With HSE06 with spin–orbit coupling, we obtain for holes in BiInS₄Zn (Imma) a highest power factor over relaxation time (300 K) of 27 ×10¹⁰ W/(m K² s), a highest power factor over relaxation time (600 K) of 51 ×10¹⁰ W/(m K² s) and a highest power factor over relaxation time (900 K) of 67 ×10¹⁰ W/(m K² s).
With r2SCAN with spin–orbit coupling, we obtain for holes in Cd₄S₆Si (Cc) a highest power factor over relaxation time (with a coefficient of at least 100 microvolt per K, 300 K) of 9.6 ×10¹⁰ W/(m K² s).
With r2SCAN with spin–orbit coupling, we obtain for electron transport in CdClHO (P6₃mc) a highest power factor over relaxation time (300 K) of 2.4 ×10¹⁰ W/(m K² s), a highest power factor over relaxation time (600 K) of 6.5 ×10¹⁰ W/(m K² s) and a highest power factor over relaxation time (900 K) of 12 ×10¹⁰ W/(m K² s).
With HSE06 with spin–orbit coupling, we obtain for electron transport in CuLaMgP₂ (P3m1) a highest power factor over relaxation time (300 K) of 16 ×10¹⁰ W/(m K² s), a highest power factor over relaxation time (600 K) of 49 ×10¹⁰ W/(m K² s) and a highest power factor over relaxation time (900 K) of 82 ×10¹⁰ W/(m K² s).
Calculations on holes in Se₂Sn (Fd3̄m) with r2SCAN with spin–orbit coupling (remark: The undoped crystal's own electrons and holes change the coefficient by 10 μV/K or more up to 10¹⁹ per cm³ at 600 K and up to 10²⁰ at 900 K, and the second set's often at heavier doping and lower temperature too. Those values, of which some even have their sign reversed, hang on the gap, and on giving electrons and holes the same relaxation time. r2SCAN usually makes a gap too narrow. HSE06 gives these bands a gap of 0.92 eV) yield a highest power factor over relaxation time (300 K) of 57 ×10¹⁰ W/(m K² s), a highest power factor over relaxation time (600 K) of 86 ×10¹⁰ W/(m K² s) and a highest power factor over relaxation time (900 K) of 100 ×10¹⁰ W/(m K² s).
With HSE06 hybrid DFT, we obtain for electrons in HoAgSn (P63mc) a highest power factor over relaxation time (300 K) of 1.6 ×10¹⁰ W/(m K² s), a highest power factor over relaxation time (600 K) of 5.9 ×10¹⁰ W/(m K² s) and a highest power factor over relaxation time (900 K) of 12 ×10¹⁰ W/(m K² s).
With HSE06 with spin–orbit coupling, we obtain for holes in Bi₆HfO₁₆P₂ (C2) a highest power factor over relaxation time (300 K) of 9.8 ×10¹⁰ W/(m K² s), a highest power factor over relaxation time (600 K) of 14 ×10¹⁰ W/(m K² s) and a highest power factor over relaxation time (900 K) of 17 ×10¹⁰ W/(m K² s).
With r2SCAN with spin–orbit coupling, we obtain for holes in Be₂CuGaS₄ (I4̄2m) a highest power factor over relaxation time (with a coefficient of at least 100 microvolt per K, 300 K) of 19 ×10¹⁰ W/(m K² s).
With HSE06 with spin–orbit coupling, we obtain for electron transport in BaN₄SrTi₂ (P4mm) a highest power factor over relaxation time (300 K) of 7.3 ×10¹⁰ W/(m K² s), a highest power factor over relaxation time (600 K) of 14 ×10¹⁰ W/(m K² s) and a highest power factor over relaxation time (900 K) of 20 ×10¹⁰ W/(m K² s).
With HSE06 with spin–orbit coupling, we obtain for electron transport in P₂S₆Tl₂ (Immm) a highest power factor over relaxation time (300 K) of 14 ×10¹⁰ W/(m K² s), a highest power factor over relaxation time (600 K) of 28 ×10¹⁰ W/(m K² s) and a highest power factor over relaxation time (900 K) of 35 ×10¹⁰ W/(m K² s).
Calculations on electrons in La2SiO5 (P21/c) with r2SCAN with spin–orbit coupling yield a highest power factor over relaxation time (300 K) of 10 ×10¹⁰ W/(m K² s), a highest power factor over relaxation time (600 K) of 14 ×10¹⁰ W/(m K² s) and a highest power factor over relaxation time (900 K) of 14 ×10¹⁰ W/(m K² s).
Calculations on holes in Cd₂CuGaS₄ (Cm) with r2SCAN with spin–orbit coupling (remark: The undoped crystal's own electrons and holes change the coefficient by 10 μV/K or more up to 10¹⁸ per cm³ at 300 K, up to 10¹⁹ at 600 K and up to 10²⁰ at 900 K, and the second set's often at heavier doping and lower temperature too. Those values, of which some even have their sign reversed, hang on the gap, and on giving electrons and holes the same relaxation time. r2SCAN usually makes a gap too narrow. HSE06 gives these bands a gap of 1.13 eV) yield a highest power factor over relaxation time (300 K) of 11 ×10¹⁰ W/(m K² s), a highest power factor over relaxation time (600 K) of 21 ×10¹⁰ W/(m K² s) and a highest power factor over relaxation time (900 K) of 30 ×10¹⁰ W/(m K² s).